{"compound": "IrCo2CuGa4", "space_group": "R-3m, No. 166", "method": "MACE-MPA-0 (machine-learned potential)", "unit cell volume (hexagonal axes, 24 atoms) [Å³]": 311.6}
{"compound": "Te5Br2", "space_group": "C2/c", "method": "r2SCAN+rVV10", "unit cell volume [Å³]": 963.8, "number of atoms in the cell": 28}
{"compound": "CsRbGeF4Br2", "space_group": "I-4m2, No. 119", "method": "HSE12s", "unit cell volume [Å³]": 494.5, "number of formula units Z": 2}
{"compound": "Pb2HfTiO6", "space_group": "Amm2", "method": "SevenNet-l3i5 (machine-learned potential)", "unit cell volume [Å³]": 278.8, "number of formula units Z": 2}
{"compound": "Ag2HgAuCl6", "space_group": "P1", "method": "r2SCAN+rVV10", "unit cell volume [Å³]": 245.6, "number of atoms in the cell": 10}
{"compound": "CoPtNi6", "space_group": "P-6m2, No. 187", "method": "PBEsol", "unit cell volume [Å³]": 88.81, "number of atoms in the cell": 8}
{"compound": "CrB-type YCo", "space_group": "Cmcm, No. 63", "method": "r²SCAN", "unit cell volume (Z = 4) [Å³]": 167.2, "volume per atom [Å³]": 20.90}
{"compound": "BaSrZr2As4O16", "space_group": "C2/m", "method": "HSE06", "unit cell volume (48 atoms) [Å³]": 758.8}
{"compound": "Ga2S2Te", "space_group": "I4_1md, No. 109", "method": "rev-vdW-DF2", "unit cell volume [Å³]": 511.8, "number of formula units Z": 4}
{"compound": "Sr2YOsO6", "space_group": "P4/mnc", "method": "r²SCAN", "unit cell volume (Z = 2) [Å³]": 276.8, "volume per atom [Å³]": 13.84}
{"compound": "Ti5Fe2GeC5", "space_group": "P4/mmm, No. 123", "method": "r²SCAN", "unit cell volume (13 atoms) [Å³]": 140.4}
{"compound": "Ac2NiRhO6", "space_group": "P2_1/c, No. 14", "method": "r2SCAN+U", "unit cell volume [Å³]": 255.8, "number of atoms in the cell": 20}
{"compound": "Ca3Bi3As2PS3", "space_group": "Cm, No. 8", "method": "MACE-MPA-0 (machine-learned potential)", "unit cell volume [Å³]": 624.3, "number of formula units Z": 2}
{"compound": "hcp Hf", "method": "r²SCAN", "unit cell volume [Å³]": 44.71, "number of atoms in the cell": 2}
{"compound": "AgSb2F12", "space_group": "P-1", "method": "r2SCAN+D3(BJ)", "unit cell volume (15 atoms) [Å³]": 210.9}
{"compound": "InGa3P2Sb2", "space_group": "P-4m2, No. 115", "method": "r²SCAN", "unit cell volume (8 atoms) [Å³]": 206.1}
{"compound": "Li6NH3", "space_group": "R-3", "method": "PBE", "unit cell volume (hexagonal axes) [Å³]": 654.0, "number of atoms in the cell": 60}
{"compound": "GaAlSeS", "space_group": "P3m1, No. 156", "method": "HSE06+D3", "unit cell volume [Å³]": 94.48, "number of atoms in the cell": 4}
{"compound": "Y5Pd6In11", "space_group": "Cmmm, No. 65", "method": "r²SCAN", "unit cell volume [Å³]": 968.9, "number of atoms in the cell": 44, "volume per atom [Å³]": 22.02}
{"compound": "Y7Sc2P", "space_group": "R-3m, No. 166", "method": "r²SCAN", "unit cell volume (hexagonal axes, Z = 3) [Å³]": 912.0}
{"compound": "Rb2MnS2", "space_group": "Ibam, No. 72", "method": "PBE", "unit cell volume [Å³]": 609.1, "number of atoms in the cell": 20, "volume per atom [Å³]": 30.45}
{"compound": "SiGe3", "space_group": "P6_3mc, No. 186", "method": "PBEsol", "unit cell volume [Å³]": 175.6, "number of atoms in the cell": 8, "volume per atom [Å³]": 21.95}
{"compound": "FeGa2S5", "space_group": "Pmn2_1, No. 31", "method": "HSE06+D3", "unit cell volume [Å³]": 320.0, "number of atoms in the cell": 16}
{"compound": "AgAu5", "space_group": "C2/m, No. 12", "method": "r²SCAN", "unit cell volume (12 atoms) [Å³]": 209.9}